At the DFT (r2SCAN) level, a (100)-oriented surface of A15 Zr$_{3}$Sn in Pm$\bar{3}$n, cubic shows a work function of 3.59 eV. According to r²SCAN+rVV10, a (0001)-oriented surface of rhombohedral bismuth indium sulfide BiInS$_{2}$ in R$\bar{3}$m, rhombohedral (outermost layer a half-occupied layer of Bi, subsurface S) has a work function of 3.50 eV. At the DFT (r2SCAN) level, a (001)-oriented surface of monoclinic C1 N2 Sc6 in C2/m, monoclinic (outermost layer a half-occupied layer of N, subsurface Sc, Sc and N) shows a work function of 3.46 eV. At the DFT (r2SCAN) level, the (01-11) surface of Ba5V5O14 in P-3m1 (ending in Ba over O) shows a work function of 2.02 eV. At the DFT (r2SCAN) level, the (100) surface of PrZnGa3 in I4mm shows a work function of 4.00 eV. According to BLYP, a (001)-oriented surface of tetragonal calcium nickel germanide CaNi$_{4}$Ge$_{6}$ in I$\bar{4}$2m, tetragonal (t$_{film}$ = 13.1 Å) has a work function of 3.98 eV. At the DFT (r2SCAN) level, a (0001)-oriented surface of rhombohedral C1 N3 Zr6 in R3, rhombohedral (outermost layer N, subsurface 3 Zr, N and C) shows a work function of 4.34 eV. At the r²SCAN+rVV10 level, a (11$\bar{2}$0)-oriented surface of trigonal zirconium telluride Zr$_{5}$Te$_{6}$ in P$\bar{3}$m1, trigonal (outermost layer Zr, subsurface 2 Zr) shows a work function of 3.66 eV. According to DFT (r2SCAN), a (100)-oriented surface of tetragonal Mo-Ni compound MoNi$_{8}$ in I4/mmm, tetragonal (t$_{film}$ = 7.4 Å) (remark: doubtful) has a work function of 4.69 eV. According to DFT (PBEsol), the (100) surface of TiFe2Al5 in I4/mmm (5.9 Å film) has a work function of 4.46 eV. At the r²SCAN+rVV10 level, a (10$\bar{1}$3)-oriented surface of trigonal tin telluride SnTe$_{2}$ in P$\bar{3}$m1, trigonal shows a work function of 5.23 eV. According to DFT (r2SCAN), a (100)-oriented surface of tetragonal N1 Sb2 Sr4 in I4/mmm, tetragonal (t$_{film}$ = 10.0 Å) has a work function of 3.62 eV.